DFT results

ThB12H12 (space group No. 9); DFT (r2SCAN); unit-cell volume 986.0 Å³; number of atoms in the cell 100
TiNb3C2N2 (space group I4/mmm); PET-MAD-S 1.6 (machine-learned potential); unit-cell volume 172.7 Å³; number of formula units Z 2
Hf2N2S (space group No. 164); r²SCAN+rVV10; unit-cell volume (5 atoms) 70.60 Å³
LaPdSi (space group P63/mmc); r²SCAN+rVV10+SOC; unit-cell volume (6 atoms) 133.8 Å³; volume per atom 22.29 Å³
SmCd2Ga2 (space group Pmma); DFT (r2SCAN); unit-cell volume 213.5 Å³; number of atoms in the cell 10
CdSnO3 (space group Pnma); DFT-PBE; unit-cell volume 253.6 Å³; number of atoms in the cell 20
rock-salt HfC (space group No. 225); DFT-PBEsol; unit-cell volume (8 atoms) 97.79 Å³
MgSb4Te7 (space group P-3m1); r²SCAN+rVV10; unit-cell volume 382.0 Å³; number of atoms in the cell 12; volume per atom 31.83 Å³